Simulation summary

1. 1T-TaS2: r2SCAN+rVV10 shear elastic modulus 34.8 GPa, elastic modulus (E) 84.4 GPa, Poisson's ratio 0.21, crystallographic density Dx 6.97 g/cm3, bulk modulus (K) 38.5 GPa, universal anisotropy factor AU 4.3; vs lab value: density 7.16 g/cm³ (1s, x-ray)
2. C3 La2 Th2 [R-3m, rhombohedral]: r2SCAN shear elastic modulus 18 GPa, elastic modulus (E) 48 GPa